Computed values

Mg2MnAsO6 (P1, #1), calculated at 600 K
functional: r²SCAN+U
frequency below which heat is carried in 100 nm grains (50%): 118 cm-1
frequency below which heat is carried in 100 nm grains (90%): 289 cm-1

alpha-CoV2O6, calculated at 300 K
functional: r²SCAN+U
frequency below which heat is carried in 100 nm grains (50%): 114 cm-1
frequency below which heat is carried in 100 nm grains (90%): 599 cm-1

ZnGeAsP (Cc, #9), calculated at 300 K
functional: r²SCAN
frequency below which heat is carried in 100 nm grains (50%): 72 cm-1
frequency below which heat is carried in 100 nm grains (90%): 154 cm-1

Mg2In2Te5 (P-3m1, #164), calculated at 300 K
functional: r²SCAN+rVV10
frequency below which heat is carried in 100 nm grains (50%): 42 cm-1
frequency below which heat is carried in 100 nm grains (90%): 70 cm-1

FeScTeO6 (P42nm), at 300 K
functional: r²SCAN+U
frequency below which heat is carried in 100 nm grains (50%): 109 cm-1
frequency below which heat is carried in 100 nm grains (90%): 253 cm-1

MgMn3O7 (R-3, #148), calculated at 300 K
functional: r²SCAN+U
frequency below which heat is carried in 100 nm grains (50%): 96 cm-1
frequency below which heat is carried in 100 nm grains (90%): 253 cm-1

TmNiSb (F-43m, #216), calculated at 300 K
functional: r²SCAN
frequency below which heat is carried in 100 nm grains (50%): 83 cm-1
frequency below which heat is carried in 100 nm grains (90%): 149 cm-1

La2O2(O2) (C2/m, #12), calculated at 300 K
functional: r²SCAN
frequency below which heat is carried in 100 nm grains (50%): 91 cm-1
frequency below which heat is carried in 100 nm grains (90%): 191 cm-1

NiZrTeO6 (P-31c, #163), calculated at 300 K
functional: r²SCAN+U
frequency below which heat is carried in 100 nm grains (50%): 89 cm-1
frequency below which heat is carried in 100 nm grains (90%): 294 cm-1

Sr3Ca3TiS8 (R-3m), at 600 K
functional: r²SCAN+rVV10
frequency below which heat is carried in 100 nm grains (50%): 58 cm-1
frequency below which heat is carried in 100 nm grains (90%): 157 cm-1

Sr3Pd2O6 (C2/c), at 300 K
functional: r²SCAN
frequency below which heat is carried in 100 nm grains (50%): 73 cm-1
frequency below which heat is carried in 100 nm grains (90%): 185 cm-1

NbRhGe (F-43m), at 600 K
functional: r²SCAN
frequency below which heat is carried in 100 nm grains (50%): 119 cm-1
frequency below which heat is carried in 100 nm grains (90%): 190 cm-1

Fe2P2O7 (P2_1/c, #14), calculated at 300 K
functional: r²SCAN+U
frequency below which heat is carried in 100 nm grains (50%): 110 cm-1
frequency below which heat is carried in 100 nm grains (90%): 314 cm-1

CuAs2O6 (C2/m), at 300 K
functional: r²SCAN
frequency below which heat is carried in 100 nm grains (50%): 119 cm-1
frequency below which heat is carried in 100 nm grains (90%): 356 cm-1

Ca4MgSi2N6 (Fddd, #70), calculated at 600 K
functional: r²SCAN
frequency below which heat is carried in 100 nm grains (50%): 191 cm-1
frequency below which heat is carried in 100 nm grains (90%): 465 cm-1

Y2MnTe4 (Fd-3m), at 300 K
functional: r²SCAN+rVV10
frequency below which heat is carried in 100 nm grains (50%): 36 cm-1
frequency below which heat is carried in 100 nm grains (90%): 107 cm-1

NiZr2S4 (Cm), at 300 K
functional: r²SCAN
frequency below which heat is carried in 100 nm grains (50%): 71 cm-1
frequency below which heat is carried in 100 nm grains (90%): 130 cm-1

PtSi3As2 (P1, #1), calculated at 300 K
functional: r²SCAN
frequency below which heat is carried in 100 nm grains (50%): 79 cm-1
frequency below which heat is carried in 100 nm grains (90%): 128 cm-1

Ba4Cu3ScO9 (Pm-3n, #223), calculated at 600 K
functional: r²SCAN
frequency below which heat is carried in 100 nm grains (50%): 63 cm-1
frequency below which heat is carried in 100 nm grains (90%): 174 cm-1

K2CdSn (Cmcm, #63), calculated at 300 K
functional: r²SCAN
frequency below which heat is carried in 100 nm grains (50%): 31 cm-1
frequency below which heat is carried in 100 nm grains (90%): 94 cm-1

In2MoO6 (P4_2/mnm, #136), calculated at 300 K
functional: r²SCAN
frequency below which heat is carried in 100 nm grains (50%): 99 cm-1
frequency below which heat is carried in 100 nm grains (90%): 202 cm-1

Ge2ON2 (Imm2, #44), calculated at 600 K
functional: r²SCAN
frequency below which heat is carried in 100 nm grains (50%): 124 cm-1
frequency below which heat is carried in 100 nm grains (90%): 268 cm-1

InAsSe (Pnma, #62), calculated at 300 K
functional: r²SCAN+rVV10
frequency below which heat is carried in 100 nm grains (50%): 54 cm-1
frequency below which heat is carried in 100 nm grains (90%): 98 cm-1

Zn2Ge3O8 (P4332), at 600 K
functional: r²SCAN
frequency below which heat is carried in 100 nm grains (50%): 62 cm-1
frequency below which heat is carried in 100 nm grains (90%): 137 cm-1